1T-SnSe2, Nb substitutional on Sn
functional: r2SCAN+rVV10 with HSE06 band edges
zero-phonon line for hole capture in charge state 0: 0.70 eV
Franck–Condon shift for hole capture at charge 0: 0.21 eV
average phonon energy ⟨ħω⟩ for hole trapping at a defect of charge 0: 16 meV
lower bound on the Huang–Rhys factor S for hole capture in charge state 0: 13.0
classical hole capture barrier (q = 0): 0.28 eV
photoluminescence peak energy for radiative recombination of a valence-band hole with the defect in charge state 0: 0.49 eV

tetragonal Sr2ZnN2 [#139], Sr-on-Zn antisite
functional: r2SCAN with HSE06 band edges
E_ZPL (electron capture, initial charge +1): 1.12 eV
relaxation energy for electron capture in charge state +1: 0.39 eV
average phonon energy for electron capture in charge state +1: 48 meV
S (Huang–Rhys, lower bound) for e⁻ capture at q = +1: 8.1
classical energy barrier to non-radiative electron capture by the defect in charge state +1: 0.34 eV
vertical emission energy for radiative electron capture by the +1 state: 0.73 eV

triclinic BaSb2F12 [#2], F interstitial
functional: r2SCAN+rVV10 with HSE06 band edges
E_ZPL (electron capture, initial charge 0): 4.38 eV

monoclinic SrNb2O6, F substitutional on O, site 4e at 0.25 0.14 0.37
functional: r2SCAN with HSE06 band edges
remark: further charges may be stable
zero-phonon line for hole capture in charge state 0: 4.08 eV
Franck–Condon shift for hole capture at charge 0: 0.54 eV
average phonon energy ⟨ħω⟩ for hole trapping at a defect of charge 0: 80 meV
lower bound on the Huang–Rhys factor S for hole capture in charge state 0: 6.7
classical hole capture barrier (q = 0): 5.80 eV
photoluminescence peak energy for radiative recombination of a valence-band hole with the defect in charge state 0: 3.54 eV

rock-salt PbTe [#225], Co substitutional on Pb
functional: r2SCAN+rVV10 with HSE06 band edges
zero-phonon line for hole capture in charge state -1: 0.83 eV
Franck–Condon shift for hole capture at charge -1: 0.52 eV

langasite-type Ca3Al3NbSi2O14, H interstitial
functional: r2SCAN with HSE06 band edges
zero-phonon line for hole capture in charge state 0: 4.22 eV
Franck–Condon shift for hole capture at charge 0: 1.18 eV
average phonon energy ⟨ħω⟩ for hole trapping at a defect of charge 0: 90 meV
lower bound on the Huang–Rhys factor S for hole capture in charge state 0: 13.1
classical hole capture barrier (q = 0): 1.96 eV
photoluminescence peak energy for radiative recombination of a valence-band hole with the defect in charge state 0: 3.04 eV

orthorhombic SrHfO3 [#62], O monovacancy, site 4c at 0.48 0.25 0.57
functional: HSE
remark: further charges may be stable
zero-phonon line for hole capture in charge state +1: 3.58 eV
Franck–Condon shift for hole capture at charge +1: 1.04 eV
average phonon energy ⟨ħω⟩ for hole trapping at a defect of charge +1: 54 meV
lower bound on the Huang–Rhys factor S for hole capture in charge state +1: 19.3
classical hole capture barrier (q = +1): 1.56 eV
photoluminescence peak energy for radiative recombination of a valence-band hole with the defect in charge state +1: 2.54 eV

Cd2BeO3 [Cmc21], V on Cd's site
functional: r2SCAN with HSE06 band edges
remark: further charges may be stable
zero-phonon line for hole capture in charge state +2: 1.19 eV
Franck–Condon shift for hole capture at charge +2: 0.88 eV
average phonon energy ⟨ħω⟩ for hole trapping at a defect of charge +2: 71 meV
lower bound on the Huang–Rhys factor S for hole capture in charge state +2: 12.3

geikielite (MgTiO3) [#148], Mg interstitial
functional: r2SCAN with HSE06 band edges
remark: further charges may be stable
zero-phonon line for hole capture in charge state 0: 4.23 eV
Franck–Condon shift for hole capture at charge 0: 0.50 eV
average phonon energy ⟨ħω⟩ for hole trapping at a defect of charge 0: 72 meV
lower bound on the Huang–Rhys factor S for hole capture in charge state 0: 6.9
classical hole capture barrier (q = 0): 6.97 eV
photoluminescence peak energy for radiative recombination of a valence-band hole with the defect in charge state 0: 3.73 eV

4H-SiC, vanadium substitutional on C, site 2a at 0 0 0.19
functional: r2SCAN with HSE06 band edges
E_ZPL (electron capture, initial charge +2): 1.81 eV
relaxation energy for electron capture in charge state +2: 0.43 eV
average phonon energy for electron capture in charge state +2: 64 meV
S (Huang–Rhys, lower bound) for e⁻ capture at q = +2: 6.7
classical energy barrier to non-radiative electron capture by the defect in charge state +2: 1.12 eV
vertical emission energy for radiative electron capture by the +2 state: 1.38 eV

Al2GeO4F2 [Pnma], O on F's site
functional: r2SCAN with HSE06 band edges
remark: further charges may be stable
E_ZPL (electron capture, initial charge 0): 3.64 eV
relaxation energy for electron capture in charge state 0: 1.48 eV
average phonon energy for electron capture in charge state 0: 73 meV
S (Huang–Rhys, lower bound) for e⁻ capture at q = 0: 20.3
classical energy barrier to non-radiative electron capture by the defect in charge state 0: 0.78 eV
vertical emission energy for radiative electron capture by the 0 state: 2.16 eV

monoclinic C10Cl8 [#14], Cl monovacancy, site 4e at 0.25 0.57 0.26
functional: r2SCAN+rVV10 with HSE06 band edges
zero-phonon line for hole capture in charge state -1: 2.22 eV
Franck–Condon shift for hole capture at charge -1: 0.37 eV
average phonon energy ⟨ħω⟩ for hole trapping at a defect of charge -1: 96 meV
classical hole capture barrier (q = -1): 2.31 eV
photoluminescence peak energy for radiative recombination of a valence-band hole with the defect in charge state -1: 1.85 eV
spectral width of the emission at T = 300 K (h⁺ capture, initial q = -1): 0.46 eV